Computed values

compound	space group	theory	result
In₄PAs₃	No. 121	MACE-MPA-0 (machine-learned potential)	unit cell volume 461.1 Å³; number of atoms in the cell 16
LiGaNCl	R3m	LDA	conventional cell volume (hexagonal axes, Z = 3) 151.5 Å³